Formula, Symmetry, Case, Method, Result, expt.
B2 Ir1 V2, "Immm, no. 71", -, DFT-r2SCAN, volumetric mass density 10.10 g/cm³; energy relative to competing phases 152 meV atom⁻¹; cohesive energy E_c 6.42 eV atom⁻¹; density of states at the Fermi energy 0.69 per eV per atom, -
Hf7 P1 Ti2, "Cmcm, no. 63", treated as non-magnetic, DFT-r2SCAN, volumetric mass density 11.34 g/cm³; cohesive energy E_c 6.01 eV atom⁻¹; density of states at the Fermi energy 1.169 per eV per atom, -
ZnI2, P-4m2, -, r²SCAN+rVV10, volumetric mass density 4.92 g/cm³; energy relative to competing phases 5 meV atom⁻¹; cohesive energy E_c 2.20 eV atom⁻¹, ZnI2 (I41/acd): cohesive energy = 132 kcal/mol; ZnI2 (phase not stated): density = 4.74 g/cm³ (hexagonal)
mercury dichloride, "Pnma, no. 62", -, r²SCAN+rVV10, volumetric mass density 5.70 g/cm³; energy relative to competing phases -100 meV atom⁻¹; cohesive energy E_c 1.97 eV atom⁻¹, "density = 5.44 g/cm³ (293 to 298 K), cohesive energy = 529 kJ/mol, or 1.828 eV per atom (enthalpy of atomisation at 298.15 K)"
In2Ni, I4/mcm, -, DFT-PBEsol, volumetric mass density 8.833 g/cm³; nearest-neighbor distance averaged over all atoms 2.701 Å; lattice constant a 6.339 Å; lattice parameter c 5.395 Å; average distance from the In site to its 15 nearest neighbors 3.145 Å, -
elpasolite-type K2LiFeF6, "Fm-3m, no. 225", -, r²SCAN+U, volumetric mass density 3.32 g/cm³; energy relative to competing phases -25 meV atom⁻¹, -
Ag1 Au1 F5, "P2/c, no. 13", -, DFT-r2SCAN, volumetric mass density 6.01 g/cm³; energy relative to competing phases 22 meV atom⁻¹; cohesive energy E_c 2.77 eV atom⁻¹, -
Al1 In3 Se6, "Cm, no. 8", -, r²SCAN+rVV10, volumetric mass density 5.17 g/cm³; energy relative to competing phases 12 meV atom⁻¹; cohesive energy E_c 3.54 eV atom⁻¹, -
Au1 P1 Si1, "R3m, no. 160", -, r²SCAN+rVV10, volumetric mass density 7.07 g/cm³; energy relative to competing phases -92 meV atom⁻¹; cohesive energy E_c 4.27 eV atom⁻¹, -
H6 Na1 Ta1, "P4/nbm, no. 125", -, DFT-PBE, volumetric mass density 5.42 g/cm³; energy relative to competing phases 15 meV atom⁻¹; cohesive energy E_c 2.92 eV atom⁻¹; density of states at the Fermi energy 0.09 per eV per atom, -
MnF2, Fm-3m, -, DFT-r2SCAN, volumetric mass density 4.49 g/cm³; energy relative to competing phases 34 meV atom⁻¹; cohesive energy E_c 4.52 eV atom⁻¹, "MnF2 (P42/mnm): cohesive energy = 294 kcal/mol, or 4.25 eV per atom; MnF2 (tetragonal, P42/mnm): density = 3.98 g/cm³ (298 K)"
F7 Fe1 Tc1, "P-1, no. 2", -, r²SCAN+U, volumetric mass density 4.28 g/cm³, -
As2 La1 Rh2, "P4/nmm, no. 129", -, DFT-r2SCAN, volumetric mass density 8.81 g/cm³; energy relative to competing phases -13 meV atom⁻¹; cohesive energy E_c 5.18 eV atom⁻¹; density of states at the Fermi energy 0.52 per eV per atom, -
Si1 Ti1 Zr1, "Pnma, no. 62", -, DFT-r2SCAN, volumetric mass density 5.21 g/cm³; energy relative to competing phases 23 meV atom⁻¹; cohesive energy E_c 5.83 eV atom⁻¹; density of states at the Fermi energy 0.61 per eV per atom, -
Ce1 Ga1 Ir1, "P-62m, no. 189", -, DFT-r2SCAN, volumetric mass density 11.42 g/cm³; cohesive energy E_c 5.54 eV atom⁻¹; density of states at the Fermi energy 1.05 per eV per atom, -
barium fluoride, "P21/m, no. 11", -, DFT-PBE, volumetric mass density 5.00 g/cm³; energy relative to competing phases 76 meV atom⁻¹; cohesive energy E_c 5.22 eV atom⁻¹, "BaF2 (Fm-3m): density = 4.9 g/cm³ (single crystal, Ce-activated), cohesive energy = 5.297 eV per atom"